DFT results

Task: estimate the r2SCAN shifted to the HSE06 gap result for cubic HfP$_{2}$O$_{7}$ (Pa$\bar{3}$).
Answer: threshold energy for direct absorption of 10 per micrometer 7.62 eV, 589 nm absorption coefficient due to k-conserving transitions 0.00 per μm and photovoltaic efficiency limit of a 0.5 μm film from direct optical transitions 0.0 %

Task: estimate the r2SCAN shifted to the HSE06 gap result for cubic SrSnO$_{3}$.
Answer: threshold energy for direct absorption of 10 per micrometer 5.42 eV, 589 nm absorption coefficient due to k-conserving transitions 0.00 per μm and photovoltaic efficiency limit of a 0.5 μm film from direct optical transitions 0.0 %

Task: estimate the r2SCAN+rVV10 shifted to the HSE06 gap result for Fr$_{2}$KScCl$_{6}$ (Fm$\bar{3}$m).
Answer: threshold energy for direct absorption of 10 per micrometer 5.99 eV, 589 nm absorption coefficient due to k-conserving transitions 0.00 per μm and photovoltaic efficiency limit of a 0.5 μm film from direct optical transitions 0.0 %

Task: estimate the r2SCAN+rVV10 shifted to the HSE06 gap result for CuSeCl (Cmce).
Answer: threshold energy for direct absorption of 10 per micrometer 1.16 eV and photovoltaic efficiency limit of a 0.5 μm film from direct optical transitions 30.3 %